Computed values

formula  space group  case  method  remark  result  experimental value
Y2Ir3PdGa4  P-4m2  -  r²SCAN  -  dNN(Ir–Ga) 2.44 angstrom; dNN(Pd–Ga) 2.48 angstrom; dNN(Y–Ir) 3.17 angstrom  -
Sr2NH  R-3m  at 300 K  r²SCAN  -  lattice thermal conductivity (kL) 7.3 W/(m·K); isotopically pure lattice thermal conductivity 7.3 W/(m·K); κL at 100 nm grain size 4.6 W/(m·K); lattice thermal diffusivity 4.3 mm²/s; isochoric heat capacity Cv 1.70 MJ/(m³ K); Cv-weighted anharmonic phonon linewidth as % of frequency 3.8  -
Y3Ru  Cmcm  -  r²SCAN  -  dNN(Y–Ru) 2.77 angstrom  -
FeSe2O5  Pbcn  -  r2SCAN+U  -  ΔE_hull 32 meV/atom; ρ_calc 4.39 g cm⁻³  -
Ba2PdBi3  Pmm2  -  r2SCAN+rVV10  -  cell volume per atom 35.1 Å3/atom  -
ordered CuIn0.5Al0.5Se2  I-4  -  HSE06 with spin–orbit coupling  -  σ/τ (undoped, 900 K) 0.00094 ×10¹⁸ per Ω m s  -
ordered W0.25Mo0.75  Fm-3m  -  r²SCAN  -  ε′(633 nm) 0.87; ε2 at 633 nm 28  -
HfNb2C2(001) slab  Immm  -  r²SCAN  -  specific surface energy 2.91 J m-2  -
Sr6Fe(CN2)2N3  P2_12_12  -  r²SCAN  -  B/G 2.11; longitudinal speed of sound 4.91 km s⁻¹; transverse sound velocity 2.64 km s⁻¹; average elastic wave velocity vm 2.95 km s⁻¹; ΘD 338 K; minimum lattice thermal conductivity 0.84 W/(m·K)  -
B5H11  P21/c  -  r2SCAN+rVV10  -  ΔE_hull 32 meV/atom; cohesive energy of the solid 3.61 eV/atom; ρ_calc 0.79 g cm⁻³  density 0.745 g/cm³ (monoclinic, solid, below its melting point)
Bi6GeSe10  R-3m  hole carriers  r2SCAN with spin–orbit coupling  The undoped crystal's own electrons and holes change the coefficient by 10 μV/K or more up to 10¹⁸ per cm³ at 300 K, up to 10¹⁹ at 600 K and up to 10²⁰ at 900 K, and the second set's often at heavier doping and lower temperature too. Those values, of which some even have their sign reversed, hang on the gap, and on giving electrons and holes the same relaxation time. r2SCAN usually makes a gap too narrow. HSE06 gives these bands a gap of 0.18 eV  thermoelectric power at 600 K and a carrier density of 1e+19 cm⁻³ 141 uV/K; thermoelectric power at 600 K and a carrier density of 1e+20 cm⁻³ 215 uV/K; thermoelectric power at 600 K and a carrier density of 1e+21 cm⁻³ 90 uV/K  -
Mg5Pd3Zn  P6_3/mcm  -  r²SCAN  -  density of states at the Fermi level 0.38 per eV per atom  -